Calculated properties

[r²SCAN] Ti3In2Al in P4/mmm: total magnetic moment per atom = 0.00 Bohr magnetons per atom
[HSE06] ε-Ag₂V₄O₁₁ in C2/m: total magnetic moment per atom = 0.00 Bohr magnetons per atom
[LDA] Ni4Cu5 in I4/mmm: total magnetic moment per atom = 0.01 Bohr magnetons per atom
[r²SCAN] Tl₃NbS₄ in I4̄3m: total magnetic moment per atom = 0.00 Bohr magnetons per atom